Crystal, Space group, Theory, Result
RbCr2RhO8, C2/m, r2SCAN, quadrupole coupling size (Cr) 6.05 MHz; highest NQR line (Cr) 3.12 MHz; field gradient Vzz (Rh) -3.66 ×10²¹ V/m²; field gradient's asymmetry (Rh) 0.19
Zr3MnAl3Ge2, P-62m, r2SCAN, quadrupole coupling size (Mn) 2.42 MHz; highest NQR line (Mn) 0.726 MHz; field gradient Vzz (Al) -2.58 ×10²¹ V/m²; field gradient's asymmetry (Al) 0.07; quadrupole coupling size (Al) 9.13 MHz; highest NQR line (Al) 2.74 MHz
Mn3Ni4Al, I4/mmm, r2SCAN, quadrupole coupling size (Al) 1.08 MHz; highest NQR line (Al) 0.323 MHz
Li(NH3)I, Cmc21, r²SCAN+rVV10, quadrupole coupling size (N) 3.59 MHz; highest NQR line (N) 2.71 MHz; field gradient Vzz (I) -4.11 ×10²¹ V/m²; field gradient's asymmetry (I) 0.46; quadrupole coupling size (I) 68.4 MHz; highest NQR line (I) 19.7 MHz
C12H13NOS, P21, r²SCAN+rVV10, quadrupole coupling size (N) 2.77 MHz; highest NQR line (N) 2.17 MHz; field gradient Vzz (S) -20.7 ×10²¹ V/m²; field gradient's asymmetry (S) 0.56; quadrupole coupling size (S) 34.7 MHz; highest NQR line (S) 18.2 MHz
Li6UTi2N6, P-31m, r2SCAN, quadrupole coupling size (Ti) 2.20 MHz; highest NQR line (Ti) 0.471 MHz; field gradient Vzz (N) -1.74 ×10²¹ V/m²; field gradient's asymmetry (N) 0.19; quadrupole coupling size (N) 0.859 MHz; highest NQR line (N) 0.685 MHz
Pd9Al2Bi, P4/mmm, r2SCAN, quadrupole coupling size (Bi) 128 MHz; highest NQR line (Bi) 21.3 MHz
CrHfSnO6, P-31c, r²SCAN+U, quadrupole coupling size (Hf) 1324 MHz; highest NQR line (Hf) 284 MHz; field gradient Vzz (Sn) 0.041 ×10²¹ V/m²; field gradient's asymmetry (Sn) 0.00; field gradient Vzz (O) 7.79 ×10²¹ V/m²; field gradient's asymmetry (O) 0.43
Rb2K2ZnSb2, R-3m, r²SCAN+rVV10, quadrupole coupling size (K) 0.484 MHz; highest NQR line (K) 0.242 MHz; field gradient Vzz (Zn) -14.3 ×10²¹ V/m²; field gradient's asymmetry (Zn) 0.00; quadrupole coupling size (Zn) 42.2 MHz; highest NQR line (Zn) 12.7 MHz
MgAu6Ge2, C2/m, r2SCAN, quadrupole coupling size (Ge) 26.9 MHz; highest NQR line (Ge) 4.48 MHz
SrScPt2Ga, I-4m2, r2SCAN, quadrupole coupling size (Sc) 12.2 MHz; highest NQR line (Sc) 2.61 MHz; field gradient Vzz (Ga) 2.09 ×10²¹ V/m²; field gradient's asymmetry (Ga) 0.00; quadrupole coupling size (Ga) 8.66 MHz; highest NQR line (Ga) 4.33 MHz
ZrGeTe, P4/nmm, r2SCAN, quadrupole coupling size (Ge) 78.8 MHz; highest NQR line (Ge) 13.1 MHz; field gradient Vzz (Te) -4.75 ×10²¹ V/m²; field gradient's asymmetry (Te) 0.00